Computed values

Bi₂Sb₂Te₂S (R-3m) was studied in rev-vdW-DF2, where its magnetization M equals 0.0 μB per atom.

Within r2SCAN meta-GGA, ZrZnIn₂ intermetallic (P4/mmm) is found to have a magnetization M of 0.0 μB per atom.